Computed values

With r2SCAN, we obtain for La3Y4S8 [C2/m, No. 12] an energy above the convex hull of 41 meV/atom, an E_coh per atom of 5.82 eV per atom, an electronic density of states at the Fermi level N(EF) of 0.35 per eV per atom, a γ_band of 12.6 mJ/(mol K²) and a volumetric mass density of 4.62 g/cm3. With r2SCAN, we obtain for V3MnRu4 [R-3m, No. 166] an energy above the convex hull of 0.0 meV/atom, an E_coh per atom of 5.64 eV per atom, an electronic density of states at the Fermi level N(EF) of 0.56 per eV per atom, a γ_band of 10.64 mJ/(mol K²) and a volumetric mass density of 9.47 g/cm3. Calculations on Au4Zn3Al [I4/mmm, No. 139] with r2SCAN yield an energy above the convex hull of 30 meV/atom, an E_coh per atom of 2.96 eV per atom, an electronic density of states at the Fermi level N(EF) of 0.21 per eV per atom, a γ_band of 4.00 mJ/(mol K²), a volumetric mass density of 13.37 g/cm3 and a formation enthalpy with spin-orbit coupling of -0.260 eV per atom. With r2SCAN, we obtain for TaNbNi4Ir2 [Amm2, No. 38] an energy above the convex hull of 15 meV/atom, an E_coh per atom of 6.36 eV per atom, an electronic density of states at the Fermi level N(EF) of 0.32 per eV per atom, a γ_band of 6.00 mJ/(mol K²), a volumetric mass density of 14.12 g/cm3 and a formation enthalpy with spin-orbit coupling of -0.454 eV per atom. With r2SCAN+rVV10, we obtain for SrPdSb2 [Cmcm, No. 63] an energy above the convex hull of 18 meV/atom, an E_coh per atom of 3.81 eV per atom, an electronic density of states at the Fermi level N(EF) of 0.36 per eV per atom, a γ_band of 3.36 mJ/(mol K²), a volumetric mass density of 6.83 g/cm3 and a formation enthalpy with spin-orbit coupling of -0.808 eV per atom. Calculations on BaPd2BiSb [P2_1/m, No. 11] with r2SCAN+rVV10 yield an energy above the convex hull of 0.0 meV/atom, an E_coh per atom of 4.10 eV per atom, an electronic density of states at the Fermi level N(EF) of 0.48 per eV per atom, a γ_band of 5.70 mJ/(mol K²), a volumetric mass density of 9.04 g/cm3 and a formation enthalpy with spin-orbit coupling of -0.790 eV per atom. With r2SCAN, we obtain for BaCuMnSe3 [Cmcm, No. 63] an energy above the convex hull of 48 meV/atom, an E_coh per atom of 3.94 eV per atom, an electronic density of states at the Fermi level N(EF) of 0.49 per eV per atom, a γ_band of 6.90 mJ/(mol K²) and a volumetric mass density of 5.83 g/cm3. With r2SCAN+rVV10, we obtain for Hg5Te4S [R3m] an energy above the convex hull of 34 meV/atom, an E_coh per atom of 1.82 eV per atom, an electronic density of states at the Fermi level N(EF) of 0.02 per eV per atom, a γ_band of 0.6 mJ/(mol K²), a volumetric mass density of 7.82 g/cm3 and a formation enthalpy with spin-orbit coupling of -0.160 eV per atom. Calculations on Mg3Rh2PdSn3 [P-62m] with r2SCAN yield an energy above the convex hull of 67 meV/atom, an E_coh per atom of 3.78 eV per atom, an electronic density of states at the Fermi level N(EF) of 0.21 per eV per atom, a γ_band of 4.41 mJ/(mol K²), a volumetric mass density of 7.66 g/cm3 and a formation enthalpy with spin-orbit coupling of -0.457 eV per atom. Calculations on LaTaSe3 [C2/m] with r2SCAN yield an energy above the convex hull of 88 meV/atom, an E_coh per atom of 5.42 eV per atom, an electronic density of states at the Fermi level N(EF) of 0.34 per eV per atom, a γ_band of 3.95 mJ/(mol K²), a volumetric mass density of 7.57 g/cm3 and a formation enthalpy with spin-orbit coupling of -1.519 eV per atom. With r2SCAN, we obtain for CaCo6As4 [P-6m2, No. 187] an energy above the convex hull of 57 meV/atom, an E_coh per atom of 4.10 eV per atom, an electronic density of states at the Fermi level N(EF) of 0.47 per eV per atom, a γ_band of 12.2 mJ/(mol K²) and a volumetric mass density of 7.88 g/cm3. With r2SCAN, we obtain for TmNiGe3 [Cmmm, No. 65] an energy above the convex hull of 0.0 meV/atom, an electronic density of states at the Fermi level N(EF) of 0.24 per eV per atom, a γ_band of 2.90 mJ/(mol K²) and a volumetric mass density of 8.48 g/cm3. Calculations on SrNi9P5 [P63/mmc] with r2SCAN yield an energy above the convex hull of 0.0 meV/atom, an E_coh per atom of 4.74 eV per atom, an electronic density of states at the Fermi level N(EF) of 0.54 per eV per atom, a γ_band of 19.2 mJ/(mol K²) and a volumetric mass density of 6.63 g/cm3. With r2SCAN, we obtain for SrMg3Ga2 [C2/m, No. 12] an energy above the convex hull of 16 meV/atom, an E_coh per atom of 2.41 eV per atom, an electronic density of states at the Fermi level N(EF) of 0.34 per eV per atom, a γ_band of 4.80 mJ/(mol K²) and a volumetric mass density of 3.44 g/cm3. Calculations on La3NiGe2 [Pnma] with r2SCAN yield an energy above the convex hull of 2 meV/atom, an E_coh per atom of 4.85 eV per atom, an electronic density of states at the Fermi level N(EF) of 0.37 per eV per atom, a γ_band of 5.28 mJ/(mol K²) and a volumetric mass density of 6.52 g/cm3. With r2SCAN, we obtain for Y3Ag4Al2 [C2/m, No. 12] an energy above the convex hull of 43 meV/atom, an E_coh per atom of 3.82 eV per atom, an electronic density of states at the Fermi level N(EF) of 0.58 per eV per atom, a γ_band of 12.33 mJ/(mol K²) and a volumetric mass density of 6.38 g/cm3. Calculations on Rb2RhCl6 [Fm-3m, No. 225] with r2SCAN+rVV10 yield an energy above the convex hull of 0.0 meV/atom, an E_coh per atom of 3.24 eV per atom, an electronic density of states at the Fermi level N(EF) of 0.74 per eV per atom, a γ_band of 15.66 mJ/(mol K²) and a volumetric mass density of 3.49 g/cm3. With r2SCAN, we obtain for Ni2Pd4Zn [C2/m, No. 12] an energy above the convex hull of 75 meV/atom, an E_coh per atom of 4.02 eV per atom, an electronic density of states at the Fermi level N(EF) of 0.83 per eV per atom, a γ_band of 13.65 mJ/(mol K²) and a volumetric mass density of 10.63 g/cm3. Calculations on Ti7NiC5 [Cmcm] with r2SCAN yield an energy above the convex hull of 23 meV/atom, an E_coh per atom of 6.68 eV per atom, an electronic density of states at the Fermi level N(EF) of 0.28 per eV per atom, a γ_band of 8.6 mJ/(mol K²) and a volumetric mass density of 5.11 g/cm3. Calculations on Ca2NiP [Amm2] with r2SCAN yield an energy above the convex hull of 125 meV/atom, an E_coh per atom of 3.81 eV per atom, an electronic density of states at the Fermi level N(EF) of 0.62 per eV per atom, a γ_band of 5.80 mJ/(mol K²) and a volumetric mass density of 3.25 g/cm3. With r2SCAN, we obtain for BaSr2Ca [Pmmm, No. 47] an energy above the convex hull of 34 meV/atom, an electronic density of states at the Fermi level N(EF) of 0.84 per eV per atom, a γ_band of 7.92 mJ/(mol K²) and a volumetric mass density of 2.65 g/cm3. With r2SCAN, we obtain for Zr2Ru5SiB2 [P4/mbm] an energy above the convex hull of 0.0 meV/atom, an E_coh per atom of 6.76 eV per atom, an electronic density of states at the Fermi level N(EF) of 0.35 per eV per atom, a γ_band of 8.3 mJ/(mol K²) and a volumetric mass density of 9.38 g/cm3. With r2SCAN, we obtain for CoMnGaSe4 [P4122] an energy above the convex hull of 67 meV/atom, an E_coh per atom of 3.57 eV per atom, an electronic density of states at the Fermi level N(EF) of 0.14 per eV per atom, a γ_band of 2.38 mJ/(mol K²) and a volumetric mass density of 5.76 g/cm3. With r2SCAN, we obtain for PtGaCrO6 [P4_2nm, No. 102] an energy above the convex hull of 37 meV/atom, an E_coh per atom of 4.72 eV per atom, an electronic density of states at the Fermi level N(EF) of 0.08 per eV per atom, a γ_band of 1.62 mJ/(mol K²), a volumetric mass density of 7.60 g/cm3 and a formation enthalpy with spin-orbit coupling of -1.506 eV per atom. Calculations on V6CoAs [Pm-3, No. 200] with r2SCAN yield an energy above the convex hull of 62 meV/atom, an E_coh per atom of 4.73 eV per atom, an electronic density of states at the Fermi level N(EF) of 1.14 per eV per atom, a γ_band of 21.52 mJ/(mol K²) and a volumetric mass density of 7.14 g/cm3. Calculations on Sr3Cu4Ag2 [C2/m, No. 12] with r2SCAN yield an energy above the convex hull of 58 meV/atom, an E_coh per atom of 3.07 eV per atom, an electronic density of states at the Fermi level N(EF) of 0.36 per eV per atom, a γ_band of 7.56 mJ/(mol K²) and a volumetric mass density of 5.72 g/cm3. With r2SCAN+rVV10, we obtain for Na2PuHf2Se6 [C2/m, No. 12] an energy above the convex hull of 37 meV/atom, an E_coh per atom of 4.82 eV per atom, an electronic density of states at the Fermi level N(EF) of 0.35 per eV per atom, a γ_band of 9.0 mJ/(mol K²), a volumetric mass density of 6.68 g/cm3 and a formation enthalpy with spin-orbit coupling of -1.573 eV per atom. With r2SCAN, we obtain for SrPd3Tl2 [P6/mmm, No. 191] an energy above the convex hull of 23 meV/atom, an E_coh per atom of 3.51 eV per atom, an electronic density of states at the Fermi level N(EF) of 0.24 per eV per atom, a γ_band of 3.36 mJ/(mol K²), a volumetric mass density of 10.3 g/cm3 and a formation enthalpy with spin-orbit coupling of -0.483 eV per atom. Calculations on MgFe6P4 [P-6m2, No. 187] with r2SCAN yield an energy above the convex hull of 41 meV/atom, an E_coh per atom of 4.31 eV per atom, an electronic density of states at the Fermi level N(EF) of 0.44 per eV per atom, a γ_band of 11.6 mJ/(mol K²) and a volumetric mass density of 6.08 g/cm3. With r2SCAN, we obtain for ThSc3Ru4 [R-3m, No. 166] an energy above the convex hull of 0.0 meV/atom, an E_coh per atom of 6.02 eV per atom, an electronic density of states at the Fermi level N(EF) of 0.41 per eV per atom, a γ_band of 7.76 mJ/(mol K²), a volumetric mass density of 9.10 g/cm3 and a formation enthalpy with spin-orbit coupling of -0.625 eV per atom. With r2SCAN+rVV10, we obtain for Y4GeSbTe2 [P2/m] an energy above the convex hull of 6 meV/atom, an E_coh per atom of 5.15 eV per atom, an electronic density of states at the Fermi level N(EF) of 0.25 per eV per atom, a γ_band of 4.72 mJ/(mol K²), a volumetric mass density of 5.88 g/cm3 and a formation enthalpy with spin-orbit coupling of -1.491 eV per atom. Calculations on Fe2Co8Ni [C2/m, No. 12] with r2SCAN yield an energy above the convex hull of 93 meV/atom, an E_coh per atom of 4.70 eV per atom, an electronic density of states at the Fermi level N(EF) of 0.65 per eV per atom, a γ_band of 16.8 mJ/(mol K²) and a volumetric mass density of 8.82 g/cm3.